Calculated properties

1. LaCoNiAs$_{2}$ [No. 129]: DFT (r2SCAN) fraction of the positive contribution to thermal expansion canceled by modes with negative Grüneisen parameters at 300 K (r2SCAN) 0.00 %, fully quasi-harmonic mean linear thermal expansivity at T = 300 K computed with r2SCAN 14.3 ppm/K, thermal stress σ$_{th}$ per kelvin on Si (α from r2SCAN) 2.46 MPa/K
2. Sm$_{2}$Ir$_{2}$Cu [No. 71]: DFT (r2SCAN) fraction of the positive contribution to thermal expansion canceled by modes with negative Grüneisen parameters at 300 K (r2SCAN) 0.00 %, fully quasi-harmonic mean linear thermal expansivity at T = 300 K computed with r2SCAN 11.4 ppm/K